Calculated properties

CoNi15Ge4 (P4/mmm) was studied in r2SCAN meta-GGA, where its magnetic moment equals 5.66 μB per formula unit.
Within r2SCAN+U, triclinic Co$_3$FeF$_{12}$ (P$\bar{1}$) (remark: the magnetic order is undecided) is found to have a magnetic moment of 0.33 μB per formula unit.
Within r2SCAN+U, tetragonal Ba$_2$CuO$_2$F$_2$ (I4/mmm) is found to have a magnetic moment of 0.00 μB per formula unit.
Ag2S3 (Fdd2) was studied in r2SCAN meta-GGA, where its magnetic moment equals 0.00 μB per formula unit.
tetragonal Sr$_3$Ir$_4$Zn$_8$ (I4/mmm) was studied in GGA-PBE, where its magnetic moment equals 0.00 μB per formula unit.
Within r2SCAN meta-GGA, hexagonal La$_2$Pd$_6$P$_3$ (P$\bar{6}$2m) is found to have a magnetic moment of 0.00 μB per formula unit.
CaThCu2Si2 (P-3m1) was studied in r2SCAN meta-GGA, where its magnetic moment equals 0.00 μB per formula unit.
Within r2SCAN meta-GGA, tetragonal LaSmSb (I4/mmm) (remark: 4f moments left out) is found to have a magnetic moment of 0.4 μB per formula unit.
Within r2SCAN meta-GGA, tetragonal Rh$_2$MnIn (P4/mmm) is found to have a magnetic moment of 4.71 μB per formula unit.
Within r2SCAN meta-GGA, monoclinic RuOF$_3$ (Cc) is found to have a magnetic moment of 0.00 μB per formula unit.
Within vdW-DF3-opt2, orthorhombic Ga$_9$As$_7$S$_2$Cl$_2$ (Cmc2$_1$) is found to have a magnetic moment of 0.00 μB per formula unit.
rhombohedral Ba$_3$Mo$_2$O$_6$N$_2$ (R$\bar{3}$m) was studied in r2SCAN meta-GGA, where its magnetic moment equals 0.00 μB per formula unit.
Within r2SCAN meta-GGA, tetragonal MnNi$_2$Pt (P4/mmm) is found to have a magnetic moment of 5.4 μB per formula unit.
orthorhombic TiNb$_4$In (Cmmm) was studied in r2SCAN meta-GGA (remark: the magnetic order is undecided), where its magnetic moment equals 0.00 μB per formula unit.
Within mBEEF, cubic BaSrCaFeO$_6$ (F$\bar{4}$3m) is found to have a magnetic moment of 4.0 μB per formula unit.
cubic MnN (Fm$\bar{3}$m) was studied in GGA-PBEsol (remark: not the ground state), where its magnetic moment equals 2.71 μB per formula unit.
monoclinic Na$_2$CN$_2$ (C2/m) was studied in r2SCAN meta-GGA, where its magnetic moment equals 0.00 μB per formula unit.
Within GGA-PBEsol, cubic Gd$_3$SnC (Pm$\bar{3}$m) is found to have a magnetic moment of 21.41 μB per formula unit.
Within PBEsol+U, defect chalcopyrite MnGa$_2$S$_4$ (remark: other calculations of this phase find no net moment) is found to have a magnetic moment of 5.00 μB per formula unit.
Within r2SCAN+U, tetragonal BaSrCoUO$_6$ (P4$_2$/n) (remark: the magnetic order is undecided) is found to have a magnetic moment of 0.00 μB per formula unit.
Within r2SCAN+U, orthorhombic CsCo$_2$F$_7$ (Pmc2$_1$) is found to have a magnetic moment of 0.00 μB per formula unit.
Within r2SCAN+rVV10, hexagonal Hf$_5$Sn$_4$ (P6$_3$/mcm) is found to have a magnetic moment of 0.00 μB per formula unit.
Within r2SCAN meta-GGA, orthorhombic CoVN$_2$ (Pna2$_1$) is found to have a magnetic moment of 2.0 μB per formula unit.
Within r2SCAN meta-GGA, trigonal Mg$_2$CuAsS (P3m1) is found to have a magnetic moment of 0.00 μB per formula unit.